Simulation summary

[r2SCAN+U] trititanium pentoxide (Ti3O5) (Cmcm): calculated height of the onset of absorption above the band gap = 0.04 eV, birefringence at 589 nm = 0.538, refractive index at 589 nm = 1.80; vs experimental value: refractive index = 2.19 (anosovite, at 589 nm, least principal value)
[an independent-particle absorption spectrum (r2SCAN, shifted to HSE06's gap)] Cu2SiS3 (Cmc21), gap: HSE06, wavelength: 589, thickness: 500: calculated height of the onset of absorption above the band gap = 0.51 eV, refractive index at 589 nm = 2.83, birefringence at 589 nm = 0.127